With r²SCAN+rVV10, we obtain for the (001) surface of Mg3Hg2Se5 in I-4m2 (ending in half a plane of Hg over Se and Mg, from the bulk band edges) a surface electron affinity (EA) of 4.8 eV.
With r2SCAN, we obtain for an orthorhombic ZrBaF6(201) slab in Cmme (top layer 4 F, then 2 F, from the bulk band edges) a surface electron affinity (EA) of 1.8 eV.
Calculations on a tetragonal ordered Ba0.5Sr0.5TiO3(101) slab in P4/mmm (top layer a half-occupied layer of SrO, then TiO2, from the bulk band edges) with r2SCAN yield a surface electron affinity (EA) of 3.2 eV.
With r2SCAN, we obtain for a monoclinic WZnO4(11-1) slab in P2_1/c (top layer 2 O, then O, from the bulk band edges) a surface electron affinity (EA) of 5.8 eV.
Calculations on a 6H-A NiBa3Sb2O9(10-10) slab (top layer a half-occupied layer of Ba2Ni2, then O, from the bulk band edges) with r²SCAN+U yield a surface electron affinity (EA) of 1.6 eV.
With HSE06, we obtain for an orthorhombic Fe4Sr4O11(021) slab in Cmmm (top layer Sr4O4, then O, from the bulk band edges) a surface electron affinity (EA) of 2.3 eV.
With r2SCAN, we obtain for an orthorhombic AgDySe2(011) slab in P2_12_12_1 (top layer Ag, then Se, from the bulk band edges) (remark: 4f levels left out) a surface electron affinity (EA) of 3.9 eV.
Calculations on Ga substituting for In in a sheet of InSiTe3 (1 in 6) with sX-LDA yield an electron affinity (EA) of 4.7 eV.
With r²SCAN+rVV10, we obtain for the (010) surface of Rb4Zr6CCl18 in C2/m (ending in Cl over 2 Cl, from the bulk band edges) a surface electron affinity (EA) of 3.5 eV.
With HSE06, we obtain for a triclinic AlCuCOCl4(001) slab in P-1 (top layer Cl, then Cl and CuAlCO, from the bulk band edges) a surface electron affinity (EA) of 3.1 eV.
Calculations on a monoclinic ordered GaP0.2As0.6Sb0.2(010) slab in Cm (film thickness 6.0 Å) with r2SCAN yield a surface electron affinity (EA) of 4.8 eV.
With r2SCAN, we obtain for an alpha-RuP4(001) slab (top layer a half-occupied layer of P, then P, from the bulk band edges) a surface electron affinity (EA) of 4.4 eV.
Calculations on a cubic UMnBa2O6(100) slab in Fm-3m (top layer a half-occupied layer of Ba2O2, then MnUO4, from the bulk band edges) with r²SCAN+U yield a surface electron affinity (EA) of 1.7 eV.
Calculations on an orthorhombic ScBiO4(311) slab in Cmmm (top layer O, then O and BiSc, from the bulk band edges) with HSE06 yield a surface electron affinity (EA) of 5.5 eV.
Calculations on a luzonite-type In0.75Ga0.25As(110) slab in P-43m (top layer InGaAs2, then As, from the bulk band edges) with HSE06 yield a surface electron affinity (EA) of 4.7 eV.
Calculations on the (10-11) surface of hexagonal diamond Si in P63/mmc (13.2 Å film, hydrogen-capped) with LDA yield a surface electron affinity (EA) of 4.0 eV.